Calculated properties

r2SCAN run on Na2RhF6 (P42/mnm) finished: ΔEf = -2.38 eV/atom
r2SCAN+U run on ScGaCr2O6 (R3), calculated at 600 K finished: lattice contribution to the thermal conductivity along a within one grain of size 100 nm = 5.3 W m⁻¹ K⁻¹, κL along b in a single 100 nm grain = 5.3 W m⁻¹ K⁻¹, lattice thermal conductivity κL of an individual 100 nm crystallite along the c axis = 5.2 W m⁻¹ K⁻¹
r2SCAN run on LaPt2O4 (I41/a) (remark: metallic, and in good metals electrons carry most of the heat) finished: bulk/shear modulus ratio = 4.04, longitudinal speed of sound = 4.47 km s⁻¹, transverse sound velocity = 1.93 km s⁻¹, average sound velocity = 2.18 km s⁻¹, Debye temperature = 275 K, minimum lattice thermal conductivity = 0.83 W m⁻¹ K⁻¹
HSE06 run on Li2Mg2(SO4)3 (Pbcn), antisite Li on the Mg sublattice (LiMg) (remark: further charges may be stable) finished: acceptor ionization energy (1-/0) = 0.77 eV, trap depth Ec − Et (1-/0) = 7.00 eV
r2SCAN+rVV10 run on ordered Hg0.5Zn0.5Te(100) (Pmn21), 8.9-Å-thick slab finished: surface energy = 0.32 J/m2
HSE06 run on BaV2F12 (Fd-3) finished: average volume per atom = 36.4 Å³ per atom
PBEsol run on In (I4/mmm), Pt substituting for In, 1 in 32 finished: substitution energy = -0.34 eV
r2SCAN+rVV10 run on BaCuMnTe3 (Cmcm) finished: second-order elastic constant C11 = 82.3 GPa, second-order elastic constant C12 = 38.4 GPa, second-order elastic constant C13 = 21.1 GPa, second-order elastic constant C22 = 43.9 GPa, second-order elastic constant C23 = 36.1 GPa, second-order elastic constant C33 = 71.6 GPa
PBE0 run on Bi12GeO20 (I23) finished: theoretical E_gap = 4.41 eV [expt.: optical gap = 3.0 eV (absorption edge, approximate)]
r2SCAN+rVV10 run on BaAs2 (P21/c) finished: electron effective mass along a direction 9° from [001] = 0.26 m0, effective mass of electrons along the crystallographic b axis = 0.53 m0, electron effective mass m* along a direction tilted 9° from the reciprocal axis a* = 0.95 m0
Boltzmann equation in r2SCAN+rVV10 run on ZnBeTe2 (P-4m2), temperature: 300 finished: average lattice thermal conductivity at 300 K (r2SCAN+rVV10) = 21.4 W m⁻¹ K⁻¹, r2SCAN BTE phonon thermal conductivity κph in the direction of poorest heat conduction at 300 K = 18.89 W m⁻¹ K⁻¹, ratio of κL in the most conductive direction to that in the least conductive at 300 K (Boltzmann transport, r²SCAN) = 1.20, average relative linewidth ⟨Γ/ω⟩ at 300 K from the r2SCAN phonon Boltzmann equation = 0.51 %, relative coherence contribution to the lattice thermal conductivity at 300 K (BTE, r2SCAN) = 0.19 %
HSE06 run on diamond-cubic Ge (Fd-3m), B on Ge's site next to N on Ge's site (remark: shallow levels aren't counted) finished: most positive stable net charge = 0 e, minimum stable defect charge q = -4 e
r2SCAN run on Li4BaZn3F12 (R32) finished: energy above hull (E_hull) = 84 meV per atom, atomisation energy per atom = 4.16 eV/atom, theoretical density = 3.80 g/cm³
r2SCAN run on zinc oxide, Cu–Al complex (CuZn–AlZn) finished: lowest obtained energy ΔE_min at 4.56 Å defect spacing and charge 0, measured from the closest-pair configuration = 0.19 eV
r2SCAN+rVV10 shifted to the HSE06 gap run on FrCuO (Cmcm) finished: theoretical offset of the absorption onset above the band gap = 0.02 eV
HLE17 run on C6H8N2O3 (C2/c) finished: theoretical E_gap = 3.60 eV
r2SCAN run on HgCrIrO6 (C2) finished: electronic density of states at the Fermi level N(EF) = 0.14 per eV per atom
r2SCAN with HSE06 band edges run on Fr2ZrW3O12 (C2), F on O's site, site 4c at 0.13 0.33 0.06, in the growth that favours it most (remark: further charges may be stable) finished: defect formation energy with EF halfway between the VBM and CBM = -1.09 eV
r2SCAN run on Ba3W2O9 (R-3c), neutral O vacancy (VO), 18e site (0.85, 0, 0.25), under O-rich conditions finished: E_form = 4.56 eV
r2SCAN+rVV10 run on Cs3Ge2Br7 (I4/mmm) finished: bromine 4p band centre (filled states only, valence band top at zero) = -3.02 eV
r2SCAN run on MoOs3Si4 (R3) finished: TD-DFT reflectivity R at λ = 58.4 nm = 41.0 %, TD-DFT reflectivity R at λ = 30.4 nm = 0.92 %, 1/α at 58.4 nm (TDDFT) = 7.4 nm, 1/α at 30.4 nm (TDDFT) = 19.7 nm
r2SCAN run on ZnZr(SO4)3 (R3c) finished: ΔEf = -1.88 eV/atom
r2SCAN+D3(BJ) run on ZrSiTe (P4/nmm), sheet, 2 layers finished: cleavage energy = 0.51 J/m2
r2SCAN run on Ti2RhPdCu2Al2 (P-4m2) finished: reflectance trough wavelength = 470 nm, reflectance at the dip = 40 %
the study of a defect in HSE06 (with r2SCAN+rVV10's lattice and size correction) run on Hf2SnO5 (C2/c), O-site N (NO) finished: defect acceptor charge transition level (CTL) relative to EV from the HSE06 hybrid functional = 0.45 eV, HSE06 trap depth of the deepest defect level, relative to the nearest band edge = 0.45 eV
r2SCAN+rVV10 run on Cs2AcNpSe4 (P2/m), 237Np Mössbauer spectrum finished: Np Mössbauer shift δ (w.r.t. NpAl2) = 25 mm/s
r2SCAN+rVV10 run on Fm-3m ThN(111) on P3221 SiO2(10-10) finished: shortest interatomic distance across the interface = 2.34 Å
r2SCAN+rVV10 run on amorphous Sb26Ge12S49Se13 (remark: a learned potential made the glass; this method failed its lab check; its conductivities tend to be low) finished: harmonic Allen-Feldman heat conductivity at 300 K = 0.169 W m⁻¹ K⁻¹, Dth at 300 K = 0.127 mm²/s
r2SCAN+U run on Gd3MoO7 (P212121), calculated at 300 K finished: phonon frequency below which 50% of the heat is carried for a grain size of 100 nm = 50 cm⁻¹, phonon frequency below which 90% of the heat is carried for a grain size of 100 nm = 290 cm⁻¹
MACE-MPA-0 (machine-learned potential) run on full-Heusler DyPd2Pb finished: average volume per atom = 20.6 Å³ per atom
MACE-MPA-0 (machine-learned potential) run on Ti6MoCo5 (Immm) finished: lowest optical phonon frequency at Γ (imaginary shown as negative) = 111.8 cm⁻¹
r2SCAN run on YCu2Sn2 (C2/m) finished: real part of the dielectric function at 633 nm = 2.9, ε2 at 633 nm = 24